First-principles data

Compound, Space group, Functional, Result
Sn₂Al₄Ca₃, No. 189, r²SCAN, elastic constant C11 91.3 GPa; elastic constant C12 34.0 GPa; elastic constant C13 34.9 GPa; elastic constant C33 85.6 GPa; elastic constant C44 38.4 GPa
Ga₆RhBa, No. 123, r²SCAN, barium 5d density of states at the Fermi energy per eV per barium atom 0.43; rhodium 4d density of states at the Fermi energy per eV per rhodium atom 0.41; gallium 4s density of states at the Fermi energy per eV per gallium atom 0.030; gallium 4p density of states at the Fermi energy per eV per gallium atom 0.31